First-principles data

La₆Zn₄AlIn in I4/mmm; HSE06; mean density of states in a window of roughly ±0.4 eV centred on EF 0.768 states/eV per atom